NbRu2Fe in I4/mmm by HSE06 -> conventional cell volume 115.9 Å³, number of atoms in the cell 8
AuIr2Y3 in P4/mmm by r2SCAN+D3(BJ)-ATM -> unit-cell volume (Z = 1) 124.6 Å³
ordered ZrTa1.5Nb0.5N in P4mm by r2SCAN -> unit cell volume 123.1 Å³, number of atoms in the cell 8
Co9Ta2Ti in P4/mmm by r2SCAN -> cell volume V 141.0 Å³, number of atoms in the cell 12, volume per atom 11.75 Å³
SbTi in P213 by PBEsol -> conventional cell volume (8 atoms) 152.4 Å³
Zn2GeO3 in P212121 by r2SCAN -> unit cell volume 319.0 Å³, number of formula units Z 4, volume per atom 13.29 Å³
tungstenite (S2W) in P63/mmc by rVV10 -> unit-cell volume (6 atoms) 111.6 Å³
Ba2LuO6Rh in Fm-3m by r2SCAN -> unit cell volume (Z = 4) 564.0 Å³
α-Sn by r2SCAN+rVV10 -> unit-cell volume (8 atoms) 279.2 Å³
CsNa2SSe3Ta in Cm by HSE06 -> volume of the conventional unit cell 523.5 Å³, number of atoms in the cell 16, volume per atom 32.72 Å³
MgCd3Zn2O6 in Cm by SevenNet-l3i5 (machine-learned potential) -> cell volume V (Z = 2) 348.6 Å³, volume per atom 14.52 Å³
AlHfNiZn in F-43m by MS-PBEl -> unit cell volume (16 atoms) 235.6 Å³
permingeatite (Cu3SbSe4) by vdW-DF2 -> cell volume (16 atoms) 415.8 Å³
N3TaV5 in Cm by PET-OMat-S (machine-learned potential) -> unit cell volume 199.7 Å³, number of formula units Z 2
AlMo12Ti in P2/m by PET-OMAD-S (machine-learned potential) -> unit cell volume (Z = 1) 213.4 Å³, volume per atom 15.24 Å³
AlLa4O12Y3 in P-1 by r2SCAN -> cell volume V (20 atoms) 285.0 Å³